crystal; symmetry; method; result
Ba2Al; I4/mmm; DFT-PBEsol; "unit cell volume (6 atoms) 247.5 Å³; volume per atom 41.25 Å³"
Hf2GeSb; P63/mmc; DFT-r2SCAN; "cell volume 175.9 Å³; number of atoms in the cell 8; volume per atom 21.99 Å³"
Cd2Zn2STe2Se; Pm, No. 6; DFT-PBEsol; "volume of the unit cell (8 atoms) 216.4 Å³; volume per atom 27.05 Å³"
HfSiO; P4/nmm; PET-MAD-S 1.6 (machine-learned potential); "conventional cell volume (Z = 2) 77.47 Å³; volume per atom 12.91 Å³"
BAlN2; P-4m2, No. 115; PET-OMAD-S (machine-learned potential); unit cell volume (Z = 1) 32.27 Å³
Cu4ZrS4; I-42m, No. 121; DFT-PBEsol; "unit cell volume 321.0 Å³; number of formula units Z 2"
Sn3S2Se; P4/mmm, No. 123; SevenNet-l3i5 (machine-learned potential); cell volume V (Z = 2) 310.6 Å³
TiNbO4; I-4m2, No. 119; DFT-PBEsol; "unit cell volume (12 atoms) 145.6 Å³; volume per atom 12.13 Å³"
Mg2SeTe; P3m1, No. 156; vdW-DF3-opt2; "cell volume 119.7 Å³; number of formula units Z 1; volume per atom 29.92 Å³"
HfNb2Si3; Cmmm, No. 65; PET-OMAD-S (machine-learned potential); "volume of the conventional unit cell 192.4 Å³; number of formula units Z 2"
Ta7Ir; Im-3m, No. 229; optB86b-vdW; "cell volume 276.7 Å³; number of atoms in the cell 16; volume per atom 17.29 Å³"
Ga2Al4N3P3; P3m1, No. 156; DFT-HSE06; unit cell volume (12 atoms) 181.4 Å³
InGaN2; R-3m; r²SCAN0; "unit cell volume (hexagonal axes) 129.1 Å³; number of formula units Z 3"
La6FeGa2; P-62m, No. 189; DFT-r2SCAN; "volume of the unit cell (Z = 1) 265.3 Å³; volume per atom 29.48 Å³"
Cu26OTe20; Pm, No. 6; DFT-r2SCAN; cell volume V (Z = 1) 971.0 Å³
Cs3CuSe2; R-3c; DFT-PBE; "unit cell volume (hexagonal axes) 1605 Å³; number of atoms in the cell 36"
Ba2H2Br3Cl; Pm, No. 6; N12; conventional cell volume (8 atoms) 220.5 Å³
HfZnAl2; Cmmm; HSE03+SOC; "unit cell volume 132.9 Å³; number of formula units Z 2"
MgZn2SSe2; P3m1, No. 156; DFT-r2SCAN; "unit cell volume 136.5 Å³; number of formula units Z 1; volume per atom 22.75 Å³"
beta-quartz GeO2; P6222; RPBE; cell volume V (9 atoms) 156.7 Å³
SnGe4Te5; R3m, No. 160; DFT-PBE; "unit cell volume (hexagonal axes) 873.6 Å³; number of formula units Z 3; volume per atom 29.12 Å³"
Ca2Tb3Si3; P63/mcm, No. 193; DFT-r2SCAN; "unit cell volume (16 atoms) 408.6 Å³; volume per atom 25.54 Å³"
BaCa2Bi2; P-3m1, No. 164; DFT-PBEsol; "unit cell volume (Z = 1) 197.0 Å³; volume per atom 39.39 Å³"
SnCl4; I4/mmm, No. 139; DFT (LDA); "conventional cell volume 246.3 Å³; number of formula units Z 2"